Ba6SnNb4O18 in R-3m, La on Ba's site, site 6c at 0 0 0.09 | r²SCAN with HSE06 band edges (remark: further charges may be stable) | number of unpaired spins in charge state +1 0.00 | number of unpaired spins in charge state 0 1
As4 Mg2 Si1 Sn1 in I-4, tetragonal, missing As atom | r²SCAN+rVV10 with HSE06 band edges | number of unpaired spins in charge state +1 0.00 | number of unpaired spins in charge state 0 1 | number of unpaired spins in charge state -1 0.00